crystal, symmetry, theory, result
Sr₂ZrPd₃Sb₄, #115, DFT-PBEsol, cell volume V (Z = 1) 238.7 Å³; volume per atom 23.87 Å³
AsAlO3, R3m, DFT-PBE, "volume of the conventional unit cell (hexagonal axes, Z = 3) 173.9 Å³"
Zr3Se2S, R32, OFR2, "cell volume (hexagonal axes, Z = 3) 342.3 Å³"
CaC2-type BaC₂, -, WC, cell volume V (6 atoms) 133.7 Å³; volume per atom 22.28 Å³
InAlN₂, #33, DFT-r2SCAN, volume of the unit cell 203.6 Å³; number of formula units Z 4; volume per atom 12.73 Å³
B11 ZrAg, #129, PBE0, unit-cell volume 80.36 Å³; number of formula units Z 2
Mg₁₂Ni₂₃VO₃₆, #38, r2SCAN+U, cell volume V (Z = 2) 1326 Å³; volume per atom 9.210 Å³
LaBiAl₂O₆, #132, PET-OMat-S (machine-learned potential), unit cell volume (20 atoms) 221.3 Å³
BiNbO₄, #65, PET-OMAD-S (machine-learned potential), unit cell volume (Z = 2) 168.6 Å³
In₂B₂O₄SeS, #8, SevenNet-0 (machine-learned potential), cell volume (Z = 2) 364.4 Å³
SnPb₃Se₂Te₂, #6, DFT-PBEsol, unit-cell volume (8 atoms) 246.6 Å³
Ti₂₃N₃₀, #12, DFT-r2SCAN, unit cell volume (Z = 2) 1116 Å³
AuI2, P21/c, r2SCAN+rVV10, unit cell volume 196.4 Å³; number of formula units Z 2
Li2MgBr4, Pc, DFT-r2SCAN, cell volume (Z = 2) 400.3 Å³
Rh10TiGe5, Pm, DFT-HSE06, cell volume V 221.8 Å³; number of formula units Z 1; volume per atom 13.86 Å³
Ta₂Ir₅RuSi₄, #139, r2SCAN+SOC, unit cell volume (Z = 2) 330.4 Å³
Bi₂Sb₂C₃H₆Te₅Cl₂, #1, DFT-r2SCAN, cell volume (Z = 2) 944.8 Å³
PdNi₂, #164, DFT-r2SCAN, volume of the unit cell 36.82 Å³; number of formula units Z 1; volume per atom 12.27 Å³
GdBi6Te2, P-3m1, DFT-r2SCAN, conventional cell volume 324.2 Å³; number of atoms in the cell 9
MoRu₂Ni, #187, SevenNet-l3i5 (machine-learned potential), volume of the unit cell 54.91 Å³; number of atoms in the cell 4; volume per atom 13.73 Å³
KNaCdTe₂, #119, DFT-PBEsol, conventional cell volume 326.1 Å³; number of formula units Z 2
Zr₂TaRu₆Al₃, #65, PET-OMAD-S (machine-learned potential), unit cell volume 355.1 Å³; number of atoms in the cell 24
ordered Ge₀.₂₅Si₀.₇₅, #115, GFN1-xTB (tight binding), unit-cell volume (4 atoms) 90.23 Å³
CsAlSi₃O₈, #2, DFT-r2SCAN, volume of the unit cell (Z = 2) 388.2 Å³; volume per atom 14.93 Å³